First-principles data

formula & space group & case & functional & remark & result \\
\hline
rock-salt SrTe & - & substitutional Ba impurity at the Sr site (Ba$_{\mathrm{Sr}}$), in the growth limit that most favours this defect & r2SCAN+rVV10 with HSE06 band edges & - & formation energy with Fermi level at valence band top (charge 0) 0.22 eV \\
monoclinic HfSe$_{2}$S & P2$_{1}$/m & (100)-oriented surface, terminated by Se over Hf, from the bulk band edges & r2SCAN+rVV10 & - & surface electron affinity 4.82 eV \\
rhombohedral Ga$_{3}$O$_{3}$(PO$_{4}$) & R3m & H interstitial (H$_{\mathrm{i}}$) & r2SCAN with HSE06 band edges & - & transition level above valence band (+1/-1) 4.44 eV; transition level below conduction band (+1/-1) 0.99 eV \\
Ba5Mo3Tc2O15 & R-3m & double counting: following, bands: r2scan, kelvin: 600 & r2SCAN+DMFT at 600 K, paramagnetic & - & paramagnet's gap by DMFT 0.0 eV; lasting local moment by DMFT 1.64 μB; instantaneous local moment by DMFT 2.27 μB \\
tetragonal ZrNi$_{2}$Pt & P4/mmm & - & r2SCAN & - & energy of formation -0.68 eV per atom \\
Hf3Ni3Bi3Sb & R3c & - & r2SCAN+rVV10 & - & volume 19.3 Å³ per atom \\
rhombohedral Li$_{3}$SrMnN$_{3}$ & R$\bar{3}$ & T = 300 K & r2SCAN & - & median free path (heat carriers) 53 nm; median speed (heat carriers) 3.8 km/s; median lifetime (heat carriers) 12 ps \\
tetragonal V$_{4}$Rh$_{5}$In & P4/mmm & - & r2SCAN & - & colour CIELAB (L*) 83; colour CIELAB (a*) -1; colour CIELAB (b*) 0.00; colour CIELAB (C*) 1 \\
Fe6Pt2PdNi & P4mm & - & PBEsol+DMFT & - & largest lasting moment of a d shell in the paramagnet 2.734 μB; largest instantaneous moment of a d shell 2.899 μB \\
triclinic C$_{9}$H$_{6}$FNO$_{3}$S & P$\bar{1}$ & - & r2SCAN+rVV10 & - & gap slope with pressure -100 meV/GPa; computed gap slope with log volume 1.27 eV; computed least direct gap slope with log volume 1.27 eV; hydrostatic bulk modulus 12.7 GPa \\
monoclinic CsSnSbTe$_{3}$ & P2$_{1}$/m & neutral Te vacancy (V$_{\mathrm{Te}}$), Te-rich conditions & r2SCAN+rVV10 & - & defect formation energy 1.69 eV \\
Cs2Pm2HfTe6 & C2/m & - & r2SCAN+rVV10 shifted to the HSE06 gap & 4f levels left out & computed onset above band gap 0.72 eV; onset of direct absorption at 10 per μm 2.34 eV; direct absorption at 589 nm 0.00 per μm; efficiency of an ideal solar cell 0.5 μm thick by direct absorption 11.5 % \\